r²SCAN predicts that Na3Tl3CoO8 (R-3m) has a site-resolved magnetic moment (Co) of 0.91 μ_B.
r²SCAN predicts that BiAm3Sn4O14 (R-3m) has a site-resolved magnetic moment (Am) of 5.39 μ_B.
r²SCAN gives Ce2VZnAs2O2 (P-4m2) a site-resolved magnetic moment (Ce) of 0.84 μ_B, a site-resolved magnetic moment (V) of 2.37 μ_B and a site-resolved magnetic moment (As) of -0.04 μ_B.
r²SCAN predicts that YMnSe3 (Pnma) has a site-resolved magnetic moment (Y) of 0.05 μ_B and a site-resolved magnetic moment (Mn) of 3.93 μ_B.